ZrTaSe4, sheet, both in-plane lattice constants changed by +3.2% by PBE => mean nearest-neighbour distance 2.652 Å, distance between the outermost atomic planes 3.184 Å, shortest Ta nearest-neighbour distance 2.632 Å, d_max from Ta to its first coordination shell 2.650 Å
KFePdF6 [Pmmm] by r2SCAN+U => density 3.88 g/cm^3, energy relative to the most stable decomposition products 38 meV/atom